Zr₄Ni₃Al₁₆ (No. 123) was studied in r2SCAN, where its interband ε2 (3 eV) equals 15 and its interband ε2 (5 eV) equals 12. Within PET-OMat-S (machine-learned potential), GaAl₄N₂P₃ (No. 119) (biaxially strained by +1.6% in the (001) plane) is found to have a lowest optical phonon at the zone centre (negative if imaginary) of 94.32 cm⁻¹. Within r²SCAN+rVV10, Rh₂Te₂IBr (No. 8) is found to have a calculated band gap of 0.64 eV. The (010) surface of CuAu2F8 (P21/c) (ending in F over Au, from the bulk band edges) was studied in r2SCAN, where its surface ionization energy equals 9.17 eV. Mn₄Co₁₁Ge₅ (No. 166) was studied in r2SCAN, where its net magnetic moment equals 1.30 μB per atom. Within HSE06, Cs₂CuAuI₆ (No. 139) is found to have a calculated least direct gap of 1.08 eV, a calculated band gap with spin-orbit coupling of 1.01 eV and a calculated least direct gap with spin-orbit coupling of 1.05 eV. The (10-14) surface of 3R-CaSi2 (R-3m) (ending in Si over Ca) was studied in r2SCAN, where its outer atoms move out from slab middle (Si) equals -0.17 Å. LiCoCl3 (P21/m) was studied in r²SCAN+U+rVV10, where its mean electron effective mass equals 33.00 electron masses. Within r2SCAN, amorphous silicon scandium oxynitride (Sc/(Si+Sc) = 0.08, N/(N+O) = 0.4) (remark: a learned potential made the glass) is found to have a formation energy of -2.096 eV/atom. Na3Sr3Bi2P (P-62m) was studied in r²SCAN shifted to the HSE06 gap + SOC, where its refractive index at long wavelengths equals 3.02, its electronic permittivity equals 9.11, its refractive index at 589 nm equals 3.66, its birefringence at long wavelengths equals 0.050, its birefringence at 589 nm equals 0.577 and its onset of direct absorption at 1 per μm equals 1.15 eV. Co₃RhSi₂ (No. 166) was studied in r2SCAN (remark: the magnetic order is undecided), where its net magnetic moment equals 0.61 μB per atom. Ce₂Sb (No. 139) was studied in r²SCAN+rVV10, where its absorption of a small sphere in water (400 to 700 nm) equals 16 μm²/μm³ and its absorption of a small sphere in water (700 to 1350 nm) equals 7.6 μm²/μm³.